| Crystal | Symmetry | System | Method | Remark | Result |
|---|---|---|---|---|---|
| intermetallic Cu₂In₂Sn | C2/c, monoclinic | - | r²SCAN | - | Sn 5s orbital occupancy per atom 1.6; occupied Sn 5s band center relative to the Fermi level -6.70 eV; Sn 5p orbital occupancy per atom 2.5; occupied Sn 5p band center relative to the Fermi level -3.16 eV |
| calcium thulium sulfide CaTm₂S₄ | Pnma, orthorhombic | - | r²SCAN | - | Ca-site Vzz -0.69 ×10²¹ V/m²; EFG asymmetry (Ca) 0.71; magnitude of the Ca quadrupole coupling constant 0.677 MHz; maximum calcium nuclear quadrupole resonance (NQR) frequency 0.137 MHz |
| intermetallic Mg₃Rh₃Bi | R3̄m, rhombohedral | - | r²SCAN | - | absorption cross section per unit volume of a small sphere in water from 400 to 700 nm 23 μm²/μm³; absorption cross section per unit volume of a small sphere in water from 700 to 1350 nm 4.9 μm²/μm³ |
| Nb₃O₇Cl | Pnma, orthorhombic | - | r²SCAN | - | Cl-site Vzz 10.2 ×10²¹ V/m²; EFG asymmetry (Cl) 0.30; magnitude of the Cl quadrupole coupling constant 20.1 MHz; maximum chlorine nuclear quadrupole resonance (NQR) frequency 10.2 MHz |
| molybdenum cobalt boride Mo₂CoB₂ | Immm, orthorhombic | - | the RPA on the volume (on r2SCAN's orbitals) | - | V_RPA 10.23 Å³ per atom |
| GaAl4P5 | Imm2 | P on Al's site, site 4d at 0 0.4 0 | r2SCAN with HSE06 band edges | - | number of unpaired electrons in the +2 charge state 0.00; number of unpaired electrons in the +1 charge state 1; number of unpaired electrons in the 0 charge state 0.00; number of unpaired electrons in the -1 charge state 1 |
| Ti₂V₄C₃S₃ | C2/c, monoclinic | - | r²SCAN | - | Ti 3d projected DOS at the Fermi level (states/eV per Ti atom) 0.39; V 3d projected DOS at the Fermi level (states/eV per V atom) 0.90; C 2p projected DOS at the Fermi level (states/eV per C atom) 0.065; S 3p projected DOS at the Fermi level (states/eV per S atom) 0.10 |
| RuAgF6 | P-31c | at 20 GPa | SevenNet-0 (machine-learned potential) | - | V/N 11.0 Å³ per atom |
| intermetallic Ba₃Mg₂Au₄Ga₂ | P3̄m1, trigonal | - | r²SCAN | - | Ga-site Vzz 9.55 ×10²¹ V/m²; EFG asymmetry (Ga) 0.00; magnitude of the Ga quadrupole coupling constant 39.5 MHz; maximum gallium nuclear quadrupole resonance (NQR) frequency 19.7 MHz |
| calcium vanadium hydride Ca₂VH₆ | Fm3̄m, cubic | - | HSE06 | - | calculated band gap 3.01 eV |
| Na₃VSi₄O₁₁·H₂O | P1̄, triclinic | - | r2SCAN+U | - | O 2p orbital occupancy per atom 5.2; O 2p-band center vs. VBM (occupied states) -4.82 eV |
| zirconium nickel arsenide Zr₅NiAs₃ | P6₃/mcm, hexagonal | - | r²SCAN | - | unscreened Drude plasma energy 3.38 eV; smallest principal value of unscreened ħω_p 2.21 eV; lowest-energy plasmon 18.23 eV; solar absorptance of an opaque sample 45 %; visible light transmission (VLT) through a 10 nm film 25 %; hyperbolic bandwidth 0.00 eV |
| (101)-oriented ZnGeSb₂ surface | Pmma, orthorhombic | - | r2SCAN+rVV10 | - | work function φ 4.79 eV |
| Na4VO4 | P-1 | - | r2SCAN+U | - | Néel transition temperature 3.4 K; magnetic transition temperature (MFA) 4.9 K; Weiss temperature θW -3.3 K; spin wave (SW) bandwidth WSW 3.0 meV; highest magnon speed 1.3 km s⁻¹; magnon velocity (minimum) 0.74 km s⁻¹ |
| intermetallic KHgIn₃ | I4mm, tetragonal | - | r²SCAN | - | E_form -0.23 eV/atom |
| LiVO(PO₄)·2H₂O | Cmce, orthorhombic | - | r2SCAN+U shifted to the HSE06 gap | - | photon energy hν at the 1 per micron onset of direct absorption 4.21 eV; calculated onset energy in excess of the band gap Eg 0.30 eV; photon energy hν at the 10 per micron onset of direct absorption 6.87 eV; linear absorption coefficient (direct transitions, 589 nm) 0.00 per μm; maximum theoretical PV efficiency for a 0.5-micrometer-thick absorber (direct absorption only) 0.0 % |
| Cd₃Se₂S | Cc, monoclinic | - | r2SCAN and r2SCAN+rVV10 | signs depend on the cell's orientation | r33 (electronic contribution) 3.14 pm/V; r11 (electronic contribution) -2.21 pm/V; r62 (electronic contribution) 2.22 pm/V; r21 (electronic contribution) 2.22 pm/V; r42 (electronic contribution) -1.58 pm/V; r23 (electronic contribution) -1.58 pm/V |
| La7Rh4Pd | Cm | - | r²SCAN | - | mean La Bader volume 25.6 Å³; mean Rh Bader volume 31.8 Å³; mean Pd Bader volume 31.7 Å³ |
| AgHgPS4 | Pc | - | r²SCAN | - | stiffness coefficient c46 0.0 GPa |
| Cs₃O₄F | I4/mmm, tetragonal | - | r²SCAN | - | theoretical density 4.130 g/cm³; ⟨dNN⟩ 2.124 Å; unit cell dimension a 4.326 Å; unit-cell parameter c 20.70 Å; mean first-shell distance ⟨R⟩ for the Cs site 3.101 Å |
| forsterite (magnesium orthosilicate) | Pnma, orthorhombic | N replacing O | r2SCAN, against HSE06's band edges | - | donor level below the CBM 5.59 eV; depth of the deepest nitrogen defect level 2.88 eV; acceptor ionization energy 2.88 eV |
| barium tantalum oxide Ba₄Ta₂O₉ | P6₃/m, hexagonal | - | HSE06 with spin-orbit coupling where it matters, over all directions | - | effective mass of electrons 0.96 m_e |
| melt-quenched amorphous Zr₀.₃₆Hf₀.₂₆Nb₀.₂₃Sr₀.₁₅O₁.₉₆ | - | - | r2SCAN+rVV10 | a learned potential made the glass; this method failed its lab check; its conductivities tend to be low | Allen-Feldman thermal conductivity at 300 K 0.810 W/(m K); thermal diffusivity (300 K) 0.342 mm²/s |
| Ca3STe2 | P-3m1 | (11-20) surface, 8.6 Å film | SCAN+rVV10 | doubtful: it includes the strain energy of another functional's geometry | surface energy 0.78 J m-2 |
| intermetallic TaPt₃ | P6₃/mmc, hexagonal | - | r²SCAN | - | Ta-site Vzz -11.7 ×10²¹ V/m²; EFG asymmetry (Ta) 0.00; magnitude of the Ta quadrupole coupling constant 898 MHz; maximum tantalum nuclear quadrupole resonance (NQR) frequency 193 MHz |
| CrBON | Pmc2₁, orthorhombic | - | r2SCAN shifted to the HSE06 gap | - | calculated onset energy in excess of the band gap Eg 0.25 eV; photon energy hν at the 10 per micron onset of direct absorption 2.47 eV; linear absorption coefficient (direct transitions, 589 nm) 0.00 per μm; maximum theoretical PV efficiency for a 0.5-micrometer-thick absorber (direct absorption only) 12.3 % |
| Rh3Pd2Pt3 | C2/m | - | r²SCAN | - | Fermi-level density of states 1.51 per eV per atom |
| potassium silver gold arsenide K₃Ag₂AuAs₂ | C2/m, monoclinic | (001) plane strained biaxially by +2.4% | GLLB-SC | - | calculated band gap 2.54 eV |
| (112̄0)-oriented Cd₂Hg₃S₂Te₃ surface | R3m, rhombohedral | 4.4-Å-thick slab | r²SCAN | - | E_vac − E_VBM 5.50 eV |
| lithium cadmium nitride Li₄CdN₂ | R3̄m, rhombohedral | - | r2SCAN+D3(BJ) | - | E_form -0.38 eV/atom |
| chalcopyrite silver aluminum sulfide | - | - | r²SCAN | - | static εr 7.6 |
| barium bismuth arsenide Ba₈Bi₅As | I4̄, tetragonal | - | r2SCAN+rVV10 | - | mean Ba Bader volume 30.9 Å³; mean Bi Bader volume 56.2 Å³; mean As Bader volume 47.2 Å³ |